First-principles data

Compound  Symmetry  Method  Remark  Result
rhombohedral CSY2  R-3m, #166  r²SCAN+rVV10  -  total spin moment 0.00 μB/formula unit
InFeIr2  Pm-3m  DFT (r2SCAN)  another spin order may be lower  net moment m per formula unit 4.52 μB
Zr6CN5  P-31m  DFT (r2SCAN)  -  total magnetic moment 0.00 μB per formula unit
BiMg2VO6  Cmcm  r²SCANh  -  net magnetic moment 0.00 μB/formula unit
trigonal strontium cadmium tantalum oxide Sr3CdTa8O24  P-31m, #162  hybrid DFT (HSE06)  -  magnetic moment 0.00 μB per formula unit
tetragonal lanthanum palladium hafnium telluride La4Pd2HfTe8  I-4, #82  r²SCAN+rVV10  -  total spin moment per formula unit 0.00 μB
hexagonal BMg3N3  -  r²SCAN+rVV10  -  net magnetic moment 0.00 μB/formula unit
monoclinic potassium sodium ruthenium oxide K3NaRu2O8  C2/c, #15  DFT (r2SCAN)  -  total spin moment 0.00 μB/formula unit
trigonal intermetallic IrPt5  P-3m1, #164  DFT (r2SCAN)  -  magnetic moment 0.00 μB/formula unit
triclinic sodium lithium nickel oxide NaLiNi2O4  P-1, #2  DFT (r2SCAN)  another spin order may be lower  magnetic moment per formula unit 2.0 μB
HoCsSe2  R-3m  mTASK  another spin order may be lower  net moment m per formula unit 4.0 μB
rhombohedral As6O12Os  R-3, #148  HSE06+D3(BJ)  another spin order may be lower  total magnetic moment 2.00 μB per formula unit
monoclinic calcium titanium oxide CaTiO3  P2_1/c, #14  DFT (r2SCAN)  -  total spin moment per formula unit 0.00 μB
CeCuF5  C2/c  DFT (r2SCAN)  -  net moment m per formula unit 1.5 μB
orthorhombic gadolinium yttrium scandium oxide GdYSc2O6  Pmn2_1, #31  optB88-vdW+U  another spin order may be lower  total magnetic moment 7.0 μB per formula unit
orthorhombic nickel cobalt vanadium oxide Ni2CoV2O8  Cmce, #64  r²SCAN+U  -  magnetic moment per formula unit 7.00 μB